Crystal, Symmetry, System, Functional, Result
Au₂V, Immm, -, DFT (r2SCAN), field gradient Vzz (V) 1.86 ×10²¹ V/m²; field gradient's asymmetry (V) 0.70; quadrupole coupling size (V) 2.34 MHz; highest NQR line (V) 0.476 MHz
BaAl2Te4, P4/nbm, "Te on Al's site, site 2d at 0.75 0.25 0.5", DD-RSH-CAM, transition level above valence band (-1/-2) 2.34 eV; transition level below conduction band (-1/-2) 0.27 eV; transition level above valence band (-2/-3) 2.46 eV; transition level below conduction band (-2/-3) 0.15 eV